Task: estimate the rVV10 result for monoclinic Bi2Te2S (space group C2/m, No. 12).
Answer: unit-cell volume (10 atoms) 328.1 Å³ and volume per atom 32.81 Å³

Q: What does r²SCAN give for Sc4TeSe5 (space group C2)?
A: The unit-cell volume (20 atoms) is 505.6 Å³.

Q: What does r²SCAN give for Ag2GeS3 (space group Cmc21)?
A: The unit-cell volume (Z = 4) is 535.3 Å³.

Task: estimate the PET-OMat-S (machine-learned potential) result for Ga2NP (space group Pmc21).
Answer: unit-cell volume (Z = 2) 127.2 Å³ and volume per atom 15.90 Å³

Q: What does MACE-MPA-0+D3(BJ) (machine-learned potential) give for HfTi3N4Br4 (space group Pm)?
A: The unit-cell volume is 208.4 Å³, the number of formula units Z is 1 and the volume per atom is 17.37 Å³.

Q: What does r²SCAN give for trigonal HgLaNaF6 (space group P3, No. 143)?
A: The unit-cell volume (Z = 1) is 121.2 Å³ and the volume per atom is 13.47 Å³.

Q: What does r²SCAN give for Mn2Al9C5N (space group P3m1)?
A: The unit-cell volume (17 atoms) is 216.8 Å³.

Task: estimate the PBEsol result for tetragonal WS2O (space group P4/mmm, No. 123).
Answer: unit-cell volume (Z = 1) 82.44 Å³